Calculated properties

crystal	space group	functional	remark	result
Fe3Ge (iron germanide)	#221	PBEsol	-	magnetic moment 6.25 μB/formula unit
intermetallic Fe2NiPt5	#139	BLYP	another spin order may be lower	magnetic moment 8.85 μB per formula unit
Ruddlesden–Popper Sr3V2O7	#139	PBEsol	-	magnetic moment 0.1 μB/formula unit
CeRhAl	Pnma	r2SCAN	the magnetic order is undecided	net moment 0.70 μB/formula unit
LiBeN	P4/nmm	vdW-DF3-opt2	-	total moment μ_tot 0.00 μB per formula unit
KLiHfO3 (potassium lithium hafnium oxide)	#63	r²SCANh	-	total magnetic moment per formula unit 0.00 μB
Lu3ScS2Br4	#156	r²SCAN+rVV10	-	total magnetic moment 0.00 μB/formula unit
chalcopyrite ZnGeAs2	#122	rev-vdW-DF2	-	total magnetic moment 0.00 μB per formula unit
Rb2FeH4 (rubidium iron hydride)	#139	r2SCAN	another spin order may be lower	total magnetic moment 2.00 μB per formula unit
Ca2CoGe2 (calcium cobalt germanide)	#12	r2SCAN	-	net moment m per formula unit 0.00 μ_B
CaLu2HfO6 (calcium lutetium hafnium oxide)	#7	r2SCAN	-	net moment m per formula unit 0.00 μ_B
PbFe2O4 (lead iron oxide)	#40	r²SCAN+U	-	total spin moment 0.00 μB per formula unit
intermetallic NaZnBi	#129	r²SCAN+rVV10	-	magnetic moment 0.00 μB per formula unit
Co3IrN (cobalt iridium nitride)	#221	HSE06	-	net magnetic moment 6.76 μB/formula unit
beta-HfNBr	R-3m	r²SCAN+D4	-	net moment 0.00 μB/formula unit
Sc2CrFeB4	Pmmn	PBE	-	total spin moment 0.00 μB per formula unit
KNaCr2F6	Pc	PBE	-	total spin moment 8.0 μB per formula unit
NaInTe2 (sodium indium telluride)	#140	r²SCAN+rVV10	-	net moment 0.00 μB/formula unit
Sc3PtC4 (scandium platinum carbide)	#71	r2SCAN	-	total magnetic moment 0.00 μB/formula unit
RbCoSe2 (rubidium cobalt selenide)	#15	r2SCAN	-	magnetic moment 0.00 μB per formula unit
intermetallic Ca3Pb	#221	r2SCAN	-	total spin moment per formula unit 0.00 μB
CaCoO3 (calcium cobalt oxide)	#63	r2SCAN	the magnetic order is undecided	net moment per formula unit 1.0 μB
Ba2Mn2Zn2As2Te3	#119	HSE06	-	magnetic moment per formula unit 0.00 μB
RbSc4Zr3N8 (rubidium scandium zirconium nitride)	#12	r2SCAN	-	net moment m per formula unit 0.00 μ_B